Computed values

- MgGeN$_{2}$ (No. 156): PBEsol wavenumber of the lowest-lying optical phonon at the Brillouin zone centre (negative if imaginary) 153.9 cm⁻¹, coefficient of linear expansion at 300 K averaged over the three principal axes 5.196 ×10⁻⁶ K⁻¹, linear thermal expansion coefficient perpendicular to the c axis at 300 K 5.827 ×10⁻⁶ K⁻¹, linear thermal expansion coefficient parallel to the c axis at 300 K 3.935 ×10⁻⁶ K⁻¹, mean Gruneisen parameter ⟨γ⟩ (300 K) 0.887, constant-pressure heat capacity (Cp) at 300 K 70.68 J/(mol K)